formula	space group	theory	result
C15 ZrCo2	Fd-3m	PBEsol+DMFT	electronic heat capacity coefficient γ 13.170 mJ/(mol K²)
Mg2Ag2Zn5Al	P4/mbm	r2SCAN	energy above hull 111 meV/atom; cohesive energy 2.02 eV/atom; states at Fermi level 0.27 per eV per atom; unenhanced Sommerfeld coefficient 6.3 mJ/(mol K²); density 6.10 g/cm³